Ba3SrOs2O9 (#164) | r2SCAN meta-GGA | maximum integrated spin magnetization within an atomic sphere: 1.15 Bohr magnetons
Sr2CeTi2O7 (I4/mmm) | r²SCAN+U | maximum integrated spin magnetization within an atomic sphere: 1.00 Bohr magnetons
Zr5Fe2Pt (#140) | r2SCAN meta-GGA | maximum integrated spin magnetization within an atomic sphere: 2.06 Bohr magnetons | energy change from the most favourable altermagnetic order to the most favourable competing order: -38 meV per magnetic atom
Y3MgFe (#12) | r2SCAN meta-GGA | maximum integrated spin magnetization within an atomic sphere: 2.49 Bohr magnetons